First-principles data

r2SCAN+rVV10 gives LiAlP2S6 (C2/c) a unit cell volume of 818.8 Å³, a number of atoms in the cell of 40 and a volume per atom of 20.47 Å³.

PBE gives rock-salt LaS (Fm-3m) a volume of the conventional unit cell of 203.0 Å³ and a number of atoms in the cell of 8.

PBEsol gives lutetium hexaboride (LuB6) (Pm-3m) a cell volume V of 66.89 Å³ and a number of atoms in the cell of 7.

vdW-DF2 gives BaCaMg (Imma) a unit cell volume of 508.5 Å³, a number of formula units Z of 4 and a volume per atom of 42.37 Å³.